PBEsol gives Ba$_5$CaSi$_2$O$_2$ in Imm2 a unit-cell volume of 558.0 Å³ and a number of atoms in the cell of 20.

PET-OMAD-S+D3(BJ) (machine-learned potential) predicts that Cs$_2$TiIBr$_4$Cl in I4mm has a cell volume (Z = 2) of 561.1 Å³.

MS0 gives CaTiSb$_2$ in R3m a volume of the conventional unit cell (hexagonal axes) of 318.8 Å³ and a number of formula units Z of 3.

r²SCAN predicts that HfNb$_2$Si$_6$ in C222 has a unit-cell volume of 269.8 Å³ and a number of formula units Z of 2.

r²SCAN gives GdAuSn in F$\bar{4}$3m a conventional cell volume (12 atoms) of 307.1 Å³.

r²SCAN predicts that Ba$_8$Nb$_7$VO$_{28}$ in Cm has a unit cell volume of 1775 Å³ and a number of atoms in the cell of 88.

r²SCAN predicts that HfZrNb$_2$Sn$_2$ in I4mm has a conventional cell volume of 252.6 Å³, a number of atoms in the cell of 12 and a volume per atom of 21.05 Å³.

r2SCAN+rVV10 gives Sc$_4$Bi$_2$SbTe in P2/m a unit-cell volume (8 atoms) of 207.4 Å³ and a volume per atom of 25.93 Å³.

r²SCAN predicts that SrZnGe2 in Cmcm has a unit cell volume (16 atoms) of 353.4 Å³ and a volume per atom of 22.09 Å³.

PET-MAD-S 1.6+D3(BJ) (machine-learned potential) predicts that gray selenium (Se) (remark: doubtful: it relaxed to a cell whose proportions differ from the given one's by over 8%) has a conventional cell volume of 82.72 Å³, a number of atoms in the cell of 3 and a volume per atom of 27.57 Å³.

r²SCAN gives Ta$_{10}$NbPd in Cmmm a volume of the unit cell (Z = 10) of 2166 Å³.

vdW-DF-cx gives famatinite-type Cu$_3$SbSe$_4$ a volume of the conventional unit cell of 360.3 Å³ and a number of atoms in the cell of 16.

r²SCAN predicts that InTeS in Cmcm has a conventional cell volume of 320.6 Å³ and a number of atoms in the cell of 12.

r2SCAN+rVV10 gives Nb$_3$TiCN$_2$ in Immm a unit cell volume (14 atoms) of 166.0 Å³.

r²SCAN predicts that CeHg$_2$ in P6/mmm has a volume of the conventional unit cell (3 atoms) of 75.00 Å³ and a volume per atom of 25.00 Å³.

PBEsol gives GaAl$_5$N$_6$ in P31m a unit-cell volume of 127.4 Å³ and a number of formula units Z of 1.